DFT results

compound & symmetry & system & method & remark & result \\
\hline
AgFe(SeO$_{4}$)$_{2}$ & C2/m, No. 12 & - & r2SCAN+U & - & energy above hull (E$_{hull}$) 0.0 meV atom⁻¹; D$_{calc}$ 4.53 g/cm3 \\
RbPdTeO6 & P312 & - & r2SCAN & - & n(Te 5p) per atom summed over filled states 1.2; band center ε_5p − E$_{F}$ of occupied Te states -5.05 eV; n(O 2p) per atom summed over filled states 4.9; band center ε_2p − E$_{F}$ of occupied O states -2.44 eV \\
La$_{6}$Ru$_{2}$Ir & C2/m, No. 12 & - & r2SCAN & - & mean La Bader volume 27.8 Å3; mean Ru Bader volume 27.2 Å3; mean Ir Bader volume 36.3 Å3 \\
RbAlTe$_{2}$ & I4/mcm, No. 140 & - & r2SCAN+rVV10 & - & theoretical bandgap 2.22 eV \\
CaPt$_{2}$Al$_{2}$ & P4/nmm, No. 129 & - & r2SCAN & - & Pt–Al nearest-neighbor distance 2.50 Å; Ca–Pt nearest-neighbor distance 3.18 Å \\
Nd$_{2}$MnO$_{4}$ & I4/mmm, No. 139 & - & PBEsol & doubtful: the average over energy may be far from the value at the Fermi level itself, and can even change the other way & N(E) within ~0.2 eV of E$_{F}$ 1.823 states/eV per atom \\
YPd5Ga & P4/mmm & - & r2SCAN & - & elastic shear modulus 48.6 GPa; tensile modulus 131 GPa; Poisson's coefficient ν 0.34; D$_{calc}$ 9.73 g/cm3; modulus of hydrostatic compression 140 GPa; universal anisotropy 0.28 \\
ordered Cs$_{0.5}$Na$_{0.5}$AgPo & P$\bar{3}$m1, No. 164 & - & HSE06 & - & theoretical minimum direct band gap 0.63 eV; theoretical electronic band gap E$_{g}$ with SOC included 0.00 eV \\
ordered Mg$_{0.25}$Cd$_{0.25}$Zn$_{0.5}$O & I$\bar{4}$2m, No. 121 & mobile electrons & r2SCAN+SOC & - & Seebeck coefficient at 900 K and a carrier concentration of 1e+18 cm⁻³ -453 uV/K; Seebeck coefficient at 900 K and a carrier concentration of 1e+19 cm⁻³ -260 uV/K; Seebeck coefficient at 900 K and a carrier concentration of 1e+20 cm⁻³ -102 uV/K \\
ordered Hg$_{0.25}$Mg$_{0.75}$S$_{0.5}$Te$_{0.5}$ & P3m1, No. 156 & - & PBEsol & - & ΔH$_{f}$ -0.85 eV per atom \\
MgCd2Se2S & Imm2 & (100) surface & r2SCAN+rVV10 & - & surface ionization energy 6.36 eV \\
TaAu$_{5}$ & Cmmm, No. 65 & - & SG4 & - & N(E) within ~0.2 eV of E$_{F}$ 0.727 states/eV per atom \\
PtTeCl$_{2}$ & P$\bar{1}$, No. 2 & - & r2SCAN+rVV10 & - & energy above hull (E$_{hull}$) 1 meV atom⁻¹; E$_{coh}$ per atom 3.45 eV per atom; D$_{calc}$ 6.67 g/cm3; E$_{form}$ (SOC) -0.610 eV per atom \\
Fe$_{2}$PbSi & P4/mmm, No. 123 & - & PBEsol & without LO-TO splitting & highest Γ-point phonon frequency 321 cm⁻¹ \\
trigonal YOF & - & - & r2SCAN & - & elastic shear modulus 70 GPa; tensile modulus 180 GPa \\
LaPdBi & F-43m & - & B3LYP & - & theoretical minimum direct band gap 1.189 eV \\